Simulation summary

| Formula | Space group | System | Method | Remark | Result |
|---|---|---|---|---|---|
| Zn₅Au(10-10) slab | P-62m, no. 189 | 4.1 Å film | r2SCAN+SOC | doubtful: it includes the strain energy of another functional's geometry | surface energy γ 1.05 J/m2 |
| CsSbCl4 | P2/c | - | vdW-DF3-opt2 | - | volume 33.1 Å³/atom |
| WSi₂O₆ | C2/c, no. 15 | neutral vacant oxygen site, site 8f at 0.14 0.25 0.21, O-rich | r2SCAN+U | - | defect formation energy 5.42 eV |
| GaNiF₇ | P-1, no. 2 | - | r2SCAN+rVV10 | - | ρ 4.42 g/cc; energy relative to competing phases 58 meV per atom; cohesive energy 3.72 eV per atom |
| hexagonal Zr(10-10)/wurtz-stannite Cu₂CdSiS₄(110) | - | - | r2SCAN+rVV10 | - | minimum distance across the interface d_min 2.57 Å; potential step due to the interface dipole -0.44 eV |
| AgSbSiO₅ | Pnna, no. 52 | - | r2SCAN meta-GGA | - | bulk modulus K 98 GPa |
| NiRbCl₃(21-30) slab | P6₃/mmc, no. 194 | Cl termination above Cl, Rb and Cl, from the bulk band edges | HSE06 hybrid DFT | - | conduction band minimum below the vacuum level 3.20 eV |
| Fe₅NbP₆O₂₄ | P1, no. 1 | - | r2SCAN+U | - | second-order elastic constant C24 -6.0 GPa; second-order elastic constant C25 0.7 GPa; second-order elastic constant C26 -22.6 GPa; second-order elastic constant C34 -13.0 GPa; second-order elastic constant C35 -19.3 GPa; second-order elastic constant C36 -4.8 GPa |
| shandite-type Sn₂Co₃S₂ | - | - | optB86b-vdW | - | ΔHf -0.40 eV per atom |
| olivine-type Mg₂GeS₄ | - | germanium on the sulfur site, site 8d at 0.17 0.52 0.25 | r2SCAN with HSE06 band edges | - | photoluminescence linewidth at 300 K for recombination of a valence-band hole with the defect in charge state 0 0.53 eV |
| Cu₂BaTe₂ | Pnma, no. 62 | - | r2SCAN, harmonic | - | lowest Γ-point optical phonon frequency (r2SCAN, negative if imaginary) 19 cm-1; r2SCAN frequency of the highest-lying Γ phonon before the LO-TO correction 165 cm-1; DFT (r2SCAN) frequency of the lowest-lying period-doubling lattice mode (imaginary taken as negative) 17 cm-1; frequency of the most unstable phonon mode from r2SCAN (negative, or 0 if all modes are stable) 0 cm-1; maximum phonon wavenumber at the r2SCAN level 167 cm-1; phonon DOS centroid (r2SCAN) 98 cm-1 |
| orthorhombic CuSrO₂ | - | - | r2SCAN-L | - | D(E) averaged from about 0.4 eV below to about 0.4 eV above EF 0.183 states/eV per atom |
| RhIrIn4 | P4/mmm | - | r2SCAN meta-GGA | metallic, and in good metals electrons carry most of the heat | K/μ 2.34; speed of longitudinal sound waves 4.30 km/s; transverse speed of sound 2.25 km/s; Debye-averaged speed of sound 2.51 km/s; ΘD 270 K; minimum lattice thermal conductivity 0.64 W/m-K |
| AlInS₃ | - | phosphorus on the sulfur site (site 1 of 3) in a sheet, 1 in 24 | GAM | doubtful | ionization potential (IP) 6.48 eV |
| BiO₄I | Pca2₁, no. 29 | zirconium on the bismuth site | HSE06 hybrid DFT | - | ε(-/+) − Ev 2.41 eV; Ec − ε(-/+) 1.13 eV |
| C₁₂H₃₀N₄O₄ | P-1, no. 2 | - | r2SCAN+rVV10 | - | effective hole mass 7° away from the [101] direction 8.5 m_e; effective mass of holes at 10° to the ac-plane normal 20 m_e |
| AuIr₂B₂ | I4/mmm, no. 139 | - | r2SCAN meta-GGA | metallic, and in good metals electrons carry most of the heat | K/μ 2.36; speed of longitudinal sound waves 4.61 km/s; transverse speed of sound 2.40 km/s; Debye-averaged speed of sound 2.68 km/s; ΘD 348 K; minimum lattice thermal conductivity 0.99 W/m-K |
| SrRb₂CsCl₅ | Immm, no. 71 | - | r2SCAN+rVV10 | - | distance to the convex hull 58 meV per atom; cohesive energy 3.68 eV per atom; ρ 2.85 g/cc |
| Sn₃Si₄C₃ | R3m, no. 160 | +1% biaxial strain in the (0001) plane | HISS | - | volume 17.7 Å³/atom |
| InHf₂Si₂ | Immm, no. 71 | - | SCAN+rVV10 | doubtful: it includes the strain energy of another functional's geometry | ΔHf -0.41 eV per atom |
| InBr₂ | Pnna, no. 52 | - | r2SCAN and r2SCAN+rVV10 | - | ωLO,max 248 cm-1 |
| Rh₃CrNa₄S₈ | R-3m, no. 166 | - | r2SCAN meta-GGA | - | distance between the nearest rhodium and sulfur atoms 2.39 Å; distance between the nearest chromium and sulfur atoms 2.43 Å; distance between the nearest sodium and sulfur atoms 2.82 Å |
| ZrIn3 | I4/mmm | +1.2% biaxial strain in the (001) plane | HSEsol | without LO-TO splitting | highest optical phonon frequency at Γ 182 cm-1 |
| K₂Rb₂P₃ | Cmcm, no. 63 | - | r2SCAN+rVV10 | - | distance to the convex hull 7 meV per atom; cohesive energy 2.53 eV per atom; ρ 2.58 g/cc |
| Al5B2P2Sb5 | R3m | on the lattice of Al5B2P2As5 | HSE06 hybrid DFT | - | D(E) averaged from about 0.4 eV below to about 0.4 eV above EF 0.074 states/eV per atom |
| Tl₃KF₆ | P2₁/c, no. 14 | - | r2SCAN meta-GGA | - | distance to the convex hull 7 meV per atom; cohesive energy 3.45 eV per atom; ρ 6.55 g/cc; ΔEf with SOC -2.159 eV per atom |
| Ru₂SrS₅ | C2/m, no. 12 | - | r2SCAN meta-GGA | - | computed band gap Eg 0.00 eV |
| Sr7Ca2 | P-62m | - | r2SCAN meta-GGA | - | volume 53.9 Å³/atom |
| Pt₃VS₃Se₅ | Cm, no. 8 | - | rVV10 | - | net spin moment 0.09 μB/atom |
| MnLiF₄ | P2₁/c, no. 14 | - | r2SCAN+U | - | ΔHf -2.94 eV per atom |
| MnSrS₂ | P2₁/c, no. 14 | - | r2SCAN meta-GGA | - | net spin moment 0.00 μB/atom |
| interface between W and ZnS(110) | - | - | r2SCAN with HSE06 band edges | this method failed a lab check: a barrier's change between two contacts on one III–V crystal; this method failed a lab check: a barrier's change between two nitrides or other such compounds on Si or Ge | Ec − EF at the interface 1.46 eV; EF − Ev at the interface 1.90 eV |